Computed values

r2SCAN+U predicts that BiCr2O8W [Cmmm] (remark: metallic, and in good metals electrons carry most of the heat) has a Pugh's ratio B/G of 2.06, a longitudinal acoustic velocity of 6.62 km s⁻¹, a shear wave velocity of 3.59 km s⁻¹, a Debye velocity of 4.01 km s⁻¹, a TD of 530 K and a lower limit of lattice thermal conductivity of 1.5 W/mK. r2SCAN+rVV10 gives C12H12Cl2CoN2 [P-1] a Pugh's ratio B/G of 3.36, a longitudinal acoustic velocity of 3.64 km s⁻¹, a shear wave velocity of 1.68 km s⁻¹, a Debye velocity of 1.89 km s⁻¹, a TD of 256 K and a lower limit of lattice thermal conductivity of 0.80 W/mK. r²SCAN predicts that Y3Rh9Sn3As2 [P-62m] (remark: metallic, and in good metals electrons carry most of the heat) has a Pugh's ratio B/G of 2.39, a longitudinal acoustic velocity of 5.14 km s⁻¹, a shear wave velocity of 2.66 km s⁻¹, a Debye velocity of 2.98 km s⁻¹, a TD of 343 K and a lower limit of lattice thermal conductivity of 0.87 W/mK. r²SCAN gives La5O12Pt2 [C2/m] a Pugh's ratio B/G of 2.61, a longitudinal acoustic velocity of 5.36 km s⁻¹, a shear wave velocity of 2.70 km s⁻¹, a Debye velocity of 3.03 km s⁻¹, a TD of 362 K and a lower limit of lattice thermal conductivity of 0.96 W/mK.